First-principles data

Crystal  Symmetry  Method  Remark  Magnetic moment [μB/formula unit]
CdCl2-type NiI2  R-3m  LAK  in its own antiferromagnetic order  0.00
Pu2Na3Cl8  C2/m  r²SCAN+rVV10  -  11.00
AuCu3Co3Sc2  Cm  DFT-PBEsol  another spin order may be lower  3.14
PtNi3Fe2  P4/mmm  DFT-r2SCAN  another spin order may be lower  8.38